At the mBEEF level, tetragonal Ti2PbSnO6 (I4mm) (remark: doubtful: it relaxed to a cell whose proportions differ from the given one's by over 8%) shows a unit cell volume of 280.9 Å³ and a number of formula units Z of 2.
According to r2SCAN, hexagonal AgCm3SnS7 (P63) has a unit cell volume (24 atoms) of 541.0 Å³.
According to revPBE+D3(BJ), rhombohedral GaAlF6 (R-3) has a unit cell volume (hexagonal axes) of 276.6 Å³ and a number of formula units Z of 3.
According to PBEsol, trigonal Sc2YS3 (P-3m1) has a unit cell volume (6 atoms) of 108.8 Å³.
According to PBEsol, orthorhombic Co2WNbBC (Pmc21) has a unit cell volume of 120.5 Å³ and a number of formula units Z of 2.
According to vdW-DF-cx, tetragonal InKClBr (P4mm) has a unit cell volume of 114.9 Å³ and a number of formula units Z of 1.
At the PBEsol level, tetragonal Pt6ZrCaB (P4mm) shows a unit cell volume (9 atoms) of 141.2 Å³.
At the r2SCAN+D3(BJ) level, orthorhombic KRb3H4 (Cmmm) shows a unit cell volume of 403.9 Å³ and a number of formula units Z of 2.